DFT results

HSE06 predicts that MnIr2Co (space group P4/mmm) has an electronic density of states near the Fermi level (within about 0.4 eV) of 0.623 states/eV per atom, a spin polarization near the Fermi level of 15.06 % and a maximum local spin moment of 3.642 μB.

r2SCAN with HSE06 band edges predicts that a P-on-In antisite (P_In) in luzonite-type In0.25Ga0.75P (growth conditions giving the lowest defect formation energy) has a ΔEf(q = +2) with the Fermi energy at the VBM of -0.43 eV, a ΔEf(q = +1) with the Fermi energy at the VBM of 0.70 eV, a ΔEf(q = 0) with the Fermi energy at the VBM of 1.96 eV, a ΔEf(q = -1) with the Fermi energy at the VBM of 3.85 eV and a ΔEf(q = -2) with the Fermi energy at the VBM of 6.11 eV.

r2SCAN with HSE06 band edges predicts that a missing Sn atom (v_Sn) in chalcopyrite ZnSnP2 (growth conditions giving the lowest defect formation energy) (remark: further charges may be stable) has a ΔEf(q = +2) with the Fermi energy at the VBM of 1.65 eV, a ΔEf(q = +1) with the Fermi energy at the VBM of 1.69 eV, a ΔEf(q = 0) with the Fermi energy at the VBM of 1.97 eV, a ΔEf(q = -1) with the Fermi energy at the VBM of 3.91 eV, a ΔEf(q = -2) with the Fermi energy at the VBM of 5.65 eV and a ΔEf(q = -3) with the Fermi energy at the VBM of 7.15 eV.

r2SCAN predicts that Zr4Mo3 (space group P6/mmm) has an average volume per atom of 20 Å³ per atom.

r2SCAN gives SiO2 (space group R-3) a ν of the strongest IR band of 1084 cm-1, an integrated intensity of the strongest infrared absorption band of 1240 km/mol, a total infrared absorption intensity of 2389 km/mol and a wavenumber of the highest-lying longitudinal polar phonon of 1236 cm-1.

r2SCAN gives Ni6SnS2 (space group I4mm) an average Ni Bader charge of 0.12 e, an average Sn Bader charge of 0.56 e and an average S Bader charge of -0.64 e.

DD-RSH-CAM gives interstitial H (H_i) in Bi4(P2Se6)3 (space group P-1) a (-1/+1) level relative to the valence band maximum of 1.57 eV and a (-1/+1) level's depth below the conduction band minimum of 0.58 eV.

r2SCAN predicts that La2Pd3Ag6 (space group P-62m) has a Drude plasma frequency of 3.58 eV, an rms Fermi velocity ⟨v_F²⟩^(1/2) of 5.29 ×10⁵ m/s, a resistivity–mean free path product (ρλ) of 21.9 ×10⁻¹⁶ Ω m², a minimum unscreened plasma frequency of 3.36 eV, a maximum Drude plasma frequency of 3.99 eV and a ρλ along the most favorable axis of 18.3 ×10⁻¹⁶ Ω m².